| compound | symmetry | method | result |
|---|---|---|---|
| LiNb13O33 | C2/m | PET-OMat-S+D3(BJ) (machine-learned potential) | cell volume V 1365 Å³; number of atoms in the cell 94; volume per atom 14.52 Å³ |
| BSb | F-43m | HSE06 | cell volume (Z = 4) 142.8 Å³ |